Task: estimate the r²SCAN result for Ga3GePd4 (space group R3, no. 146).
Answer: second-order elastic constant C11 215 GPa, second-order elastic constant C12 97.7 GPa, second-order elastic constant C13 105 GPa, second-order elastic constant C33 225 GPa, second-order elastic constant C44 59.6 GPa and second-order elastic constant C14 2.3 GPa

Task: estimate the r2SCAN+U+rVV10 result for C12H20CoN2O12 (space group P-1, no. 2).
Answer: second-order elastic constant C44 19.6 GPa, second-order elastic constant C55 4.8 GPa, second-order elastic constant C66 9.4 GPa, second-order elastic constant C14 -1.6 GPa, second-order elastic constant C15 -0.8 GPa and second-order elastic constant C16 -1.8 GPa

Task: estimate the r²SCAN result for GeMn2Zn6 (space group C2/m, no. 12).
Answer: second-order elastic constant C46 0.6 GPa

Task: estimate the r²SCAN result for Y5Mg24 (space group I-43m).
Answer: second-order elastic constant C11 84.5 GPa, second-order elastic constant C12 20.0 GPa and second-order elastic constant C44 17.6 GPa

Task: estimate the r²SCAN result for Ca2Ge4MgNi3 (space group P-4m2, no. 115).
Answer: second-order elastic constant C11 149 GPa, second-order elastic constant C12 45.2 GPa, second-order elastic constant C13 72.3 GPa, second-order elastic constant C33 144 GPa, second-order elastic constant C44 49.1 GPa and second-order elastic constant C66 33.0 GPa

Q: What does r²SCAN give for CInRuY2 (space group P4/mmm, no. 123)?
A: The second-order elastic constant C11 is 199 GPa, the second-order elastic constant C12 is 26.8 GPa, the second-order elastic constant C13 is 72.2 GPa, the second-order elastic constant C33 is 328 GPa, the second-order elastic constant C44 is 56.2 GPa and the second-order elastic constant C66 is 25.9 GPa.

Task: estimate the r²SCAN result for BaIn3Ir2 (space group Cmcm, no. 63).
Answer: second-order elastic constant C44 52.3 GPa, second-order elastic constant C55 43.7 GPa and second-order elastic constant C66 2.5 GPa

Q: What does r²SCAN give for Ga5PdPtSr (space group Imm2, no. 44)?
A: The second-order elastic constant C44 is 37.7 GPa, the second-order elastic constant C55 is 35.2 GPa and the second-order elastic constant C66 is 46.0 GPa.

Task: estimate the r²SCAN result for Tl2Sr(SeO4)2 (space group R-3m).
Answer: second-order elastic constant C11 50.9 GPa, second-order elastic constant C12 41.9 GPa, second-order elastic constant C13 24.0 GPa, second-order elastic constant C33 53.0 GPa, second-order elastic constant C44 13.3 GPa and second-order elastic constant C14 1.8 GPa

Q: What does r²SCAN give for Ti6SiC4 (space group Cmcm)?
A: The second-order elastic constant C44 is 130 GPa, the second-order elastic constant C55 is 170 GPa and the second-order elastic constant C66 is 184 GPa.

Q: What does r²SCAN give for Lu2O5Se2Ti2 (space group I4/mmm, no. 139)?
A: The second-order elastic constant C11 is 240 GPa, the second-order elastic constant C12 is 62.7 GPa, the second-order elastic constant C13 is 48.7 GPa, the second-order elastic constant C33 is 36.6 GPa, the second-order elastic constant C44 is 45.8 GPa and the second-order elastic constant C66 is 103 GPa.

Task: estimate the r2SCAN+rVV10 result for C11H10BrN3O (space group P-1, no. 2).
Answer: second-order elastic constant C45 -3.5 GPa, second-order elastic constant C46 5.5 GPa and second-order elastic constant C56 -3.5 GPa

Q: What does r²SCAN give for Nb2IrAl3 (space group P63/mmc)?
A: The second-order elastic constant C11 is 317 GPa, the second-order elastic constant C12 is 102 GPa, the second-order elastic constant C13 is 128 GPa, the second-order elastic constant C33 is 329 GPa and the second-order elastic constant C44 is 116 GPa.

Q: What does r2SCAN+rVV10 give for C19H20O4 (space group P1, no. 1)?
A: The second-order elastic constant C45 is -3.0 GPa, the second-order elastic constant C46 is -1.3 GPa and the second-order elastic constant C56 is 2.8 GPa.

Q: What does r2SCAN+U give for FeO8P2SrZn (space group P-1, no. 2)?
A: The second-order elastic constant C24 is 7.5 GPa, the second-order elastic constant C25 is -7.9 GPa, the second-order elastic constant C26 is 8.4 GPa, the second-order elastic constant C34 is -6.3 GPa, the second-order elastic constant C35 is -8.0 GPa and the second-order elastic constant C36 is 3.5 GPa.

Q: What does r²SCAN give for Mo8Nb2W (space group C2/m, no. 12)?
A: The second-order elastic constant C44 is 95.0 GPa, the second-order elastic constant C55 is 105 GPa, the second-order elastic constant C66 is 96.0 GPa, the second-order elastic constant C15 is -20.5 GPa, the second-order elastic constant C25 is 1.7 GPa and the second-order elastic constant C35 is 19.8 GPa.